Calculated properties

Q: What does r2SCAN give for Cr at infinite dilution in monoclinic Nb$_{18}$CrGa$_{11}$ (space group C2, monoclinic) (remark: with the Cr on Nb)?
A: The heat of solution of the dopant is 0.78 eV, the heat of solution of the dopant at saturation is 0.79 eV, the change of volume by one atom of the dopant is -2.0 Å³ and the binding energy of the dopant with a vacancy is 0.44 eV.

Q: What does r²SCAN+rVV10 give for P4/mbm Mo3B2(100) on Pm-3m ScPd3(100)?
A: The work of separation is 4.11 J/m², the shortest distance across is 2.17 Å and the contact potential is -0.21 eV.

Q: What does r2SCAN give for tetragonal Zr$_{3}$Pd$_{2}$ (space group P4/mbm, tetragonal)?
A: The unscreened plasma energy of free electrons is 2.61 eV, the least unscreened plasma energy over polarisations is 2.28 eV, the lowest plasmon is 11.52 eV, the plasmonic quality −ε1/ε2 at 633 nm is 0.33, the sunlight absorbed by an opaque piece is 38 % and the daylight through a 10 nm film is 26 %.

Task: estimate the r2SCAN result for tetragonal Ti$_{4}$SiP (space group P4/mcc, tetragonal).
Answer: colour CIELAB (L*) 78, colour CIELAB (a*) 1, colour CIELAB (b*) 3 and colour CIELAB (C*) 3